YScPTe [No. 160]; r2SCAN meta-GGA; DOS at EF with SOC 0.52 per eV per atom
CaAl2Si2 [No. 194]; r2SCAN meta-GGA; CIE L* 73; CIELAB a* 0.00; CIELAB b* (+ yellow, − blue) -5; chroma C* 5
RuRh2Pt [R-3m]; r2SCAN meta-GGA; DOS at EF 0.93 per eV per atom
BaBiCoO4 [No. 2]; r2SCAN+U; average net Bader charge per Ba atom 1.63 e; average net Bader charge per Bi atom 1.73 e; average net Bader charge per Co atom 1.59 e; average net Bader charge per O atom -1.24 e
ScZn2Sn2 [Cmcm]; r2SCAN meta-GGA (remark: metallic, and in good metals electrons carry most of the heat); bulk-to-shear modulus ratio 1.99; vl 4.25 km/s; sound velocity vT (shear mode) 2.33 km/s; mean acoustic wave velocity 2.60 km/s; Debye temperature θD 287 K; κph,min 0.68 W/(m K)
baddeleyite (ZrO2), H_i-O_i complex; PBE0; (1-/3-) level relative to the valence band maximum 4.98 eV
LaSe(100) on top of BaSe3(100); r2SCAN+rVV10 (remark: this method failed a lab check: work of separation); work of interfacial separation 2.05 J/m^2
amorphous Nb2O5, interstitial H, mean over sites; HSE06 hybrid DFT (remark: this method missed its lab check; a learned potential made the glass; only 3 of 6 sites gave a value); vertical level position in the gap measured from EV, charge change 0 to +1 2.91 eV; vertical transition level (0 → +1), depth below the conduction band minimum 1.43 eV
Al5C3N [No. 186], V_C, Wyckoff position 2b at (1/3, 2/3, 0.98), growth conditions that minimize the defect formation energy; r2SCAN with HSE06 band edges (remark: further charges may be stable); charge-state +2 formation energy (EF at the VB maximum) -0.71 eV; charge-state +1 formation energy (EF at the VB maximum) 0.62 eV; charge-state 0 formation energy (EF at the VB maximum) 2.19 eV
PtAg3 [No. 221]; r2SCAN meta-GGA; ħω_p 7.1 eV; Fermi velocity vF (rms) 1.01 ×10⁶ m/s; Fermi-level density of states g(EF) summed over spin 0.32 per eV per atom; total e–ph coupling constant 0.12; transport EPC parameter 0.12; phonon energy at which the cumulative transport electron-phonon coupling reaches half its total 13 meV
NaOsO3 [No. 62]; the RPA on the volume (on r2SCAN's orbitals); equilibrium volume V0 within the random phase approximation (RPA) 10.78 Å³ per atom
amorphous Sb22Te40Se38; r2SCAN with HSE06's shift (remark: a learned potential made the glass); optical constant n at 1550 nm 4.281
Ca4Hf4O11 [No. 6]; r2SCAN meta-GGA; number of electrons in occupied 5d states per Hf atom 1.8; occupied Hf 5d band center relative to the valence band maximum -6.32 eV; number of electrons in occupied 2p states per O atom 5.1; occupied O 2p band center relative to the valence band maximum -5.55 eV
Ca3MgIn3 [No. 12]; r2SCAN meta-GGA; average Bader volume of Ca 17.1 Å3; average Bader volume of Mg 10.8 Å3; average Bader volume of In 48.9 Å3
Ag2MnSnTe4 [No. 31]; r2SCAN+rVV10; Vzz(Ag) -2.69 ×10²¹ V/m²; Ag-site field-gradient asymmetry parameter 0.41; Vzz(Mn) 0.86 ×10²¹ V/m²; Mn-site field-gradient asymmetry parameter 0.59; Mn quadrupolar coupling constant CQ (absolute value) 6.83 MHz; frequency of the uppermost Mn NQR line 1.93 MHz
Sr2ZrTiN4 [No. 99]; SevenNet-l3i5 (machine-learned potential); lowest Γ-point phonon frequency excluding acoustic modes (imaginary reported as negative) 92.18 cm^-1
Sc4HfPd5 [No. 123], (101) surface plane, 12.8 Å slab; r2SCAN meta-GGA; workfunction 3.7 eV
AgPSe3 [No. 12]; r2SCAN+rVV10; average vibrational frequency of the silver atoms 63 cm^-1; average vibrational frequency of the phosphorus atoms 352 cm^-1; average vibrational frequency of the selenium atoms 133 cm^-1
Mg3TeSe2 [No. 9], Se_i; r2SCAN+rVV10 with HSE06 band edges; zero-phonon line for hole capture in charge state -2 2.48 eV; relaxation energy E_rel (hole capture, initial charge -2) 0.67 eV; mean energy of the phonons coupled to hole capture by a centre of charge -2 22 meV; lower limit on the Huang–Rhys factor for hole capture by a center of charge -2 29.9; classical barrier ΔEb for non-radiative hole capture in the -2 charge state 1.23 eV; emission peak energy for radiative hole capture in charge state -2 1.81 eV
FePd3 [No. 194]; r2SCAN meta-GGA; crystal density 10.82 g/cm3; formation energy ΔEcp relative to the most competing phases 10 meV per atom; crystal binding energy relative to isolated atoms 4.39 eV atom⁻¹; DOS at EF 0.45 per eV per atom
Ba2CdSe3 [Pnma]; r2SCAN+rVV10 shifted to the HSE06 gap; zero-frequency electronic refractive index 2.38; ε∞ 5.64; real refractive index (589 nm) 2.54; Δn(λ → ∞) 0.025; optical anisotropy Δn (589 nm) 0.031; direct-transition absorption onset at α = 1 × 10⁴ cm⁻¹ 2.67 eV
Hf3NbZn8 [No. 160]; r2SCAN meta-GGA; magnitude of the Nb spin magnetic moment with spin-orbit coupling 0.67 μ_B
YMgGaGe2 [No. 156]; r2SCAN meta-GGA; DOS at EF 0.12 per eV per atom
HBO [No. 59]; HSE06+D3; net spin moment 0.0 μB/atom